First-principles data

TiScSbO6 in P-31c, Ti antisite on the Sb site
functional: r2SCAN with HSE06 band edges
zero-phonon transition energy for electron capture by the q = 0 defect: 3.58 eV
relaxation energy for electron capture in charge state 0: 1.17 eV
⟨ħω⟩ (e⁻ capture, initial q = 0): 58 meV
lower-bound Huang-Rhys factor for capture of an electron by the defect with charge 0: 20.1
classical barrier for electron capture by multiphonon emission at a center of charge 0: 1.25 eV
photoluminescence peak energy for radiative recombination of a conduction-band electron with the defect in charge state 0: 2.41 eV

PbGeI4 in C2/m
functional: r2SCAN+rVV10
nearest-neighbour bond length d(Ge–I): 3.03 angstrom
nearest-neighbour bond length d(Pb–I): 3.21 angstrom

MoTiZrN3 in Imm2
functional: GGA-PBEsol
ρ: 7.447 g cm⁻³
mean NN distance: 2.130 angstrom
cell parameter a: 3.043 angstrom
b-axis lattice constant: 4.369 angstrom
lattice parameter c: 9.294 angstrom
average nearest-neighbor distance at the 6-coordinate Mo site: 2.197 angstrom

InHf3 in Pm-3m
functional: r2SCAN meta-GGA
CIELAB lightness L*: 81
CIELAB red-green coordinate a*: 4
b* value: 5
C*: 6